Calculated properties

Crystal & Symmetry & System & Method & Remark & Result & measured \\
\hline
tetragonal BaTiPdAs$_2$ & No. 119 & - & DFT-r2SCAN & - & n(As 4s) per atom summed over filled states 1.7; DOS-weighted average of E − E$_{VBM}$ over occupied As 4s states -11.30 eV; n(As 4p) per atom summed over filled states 4.2; DOS-weighted average of E − E$_{VBM}$ over occupied As 4p states -3.27 eV & - \\
rhombohedral barium orthovanadate & No. 166 & at 8 GPa & HSE06+BSE & - & E$_b$^exc of the direct-exciton ground state 1.815 eV; lowest dipole-allowed exciton energy 3.938 eV; refractive index n at 589 nm with electron-hole interaction 2.041 & - \\
RbPuTe2 & P63/mmc & - & DFT-HSE06 & - & calculated electronic band gap 1.40 eV & - \\
tetragonal Ba$_2$YAg$_3$Bi$_4$ & No. 115 & - & r2SCAN+rVV10 & - & absorptive part of the interband relative permittivity at 3 eV 14; absorptive part of the interband relative permittivity at 5 eV 5.7 & - \\
hexagonal Zr$_4$GaAlC$_2$ & No. 187 & - & DFT-r2SCAN & - & PDOS(E$_F$) of zirconium 4d orbitals per eV per atom of Zr 0.46; PDOS(E$_F$) of gallium 4s orbitals per eV per atom of Ga 0.025; PDOS(E$_F$) of gallium 4p orbitals per eV per atom of Ga 0.16; PDOS(E$_F$) of aluminum 3p orbitals per eV per atom of Al 0.15; PDOS(E$_F$) of carbon 2p orbitals per eV per atom of C 0.036 & - \\
Cu2 Nd1 O7 Sr2 Tl1 & Pmm2 & - & r2SCAN shifted to the HSE06 gap & 4f levels left out & calculated absorption onset relative to the band gap 0.69 eV; direct optical absorption onset E$_{onset}$ at 10 μm⁻¹ 3.24 eV; direct absorption coefficient at 589 nm 0.00 per μm; maximum theoretical PV efficiency for a 0.5-micrometer-thick absorber (direct absorption only) 3.5 % & - \\
hexagonal ordered Ba$_{0.5}$Sr$_{0.5}$Au$_2$ & No. 191 & - & DFT-r2SCAN & - & G 18.5 GPa; Young's modulus E 50.0 GPa; Poisson's coefficient ν 0.35; volumetric mass density 10.4 g/cm³; modulus of hydrostatic compression 49.3 GPa; A^U 0.68 & - \\
tetragonal barium triselenide & No. 113 & - & r2SCAN+rVV10 & - & ΔE$_{hull}$ 0.0 meV atom⁻¹; atomization energy per atom 3.85 eV atom⁻¹; volumetric mass density 5.51 g/cm³ & density = 5.52 g/cm³ (BaS3 type, X-ray powder diffraction) \\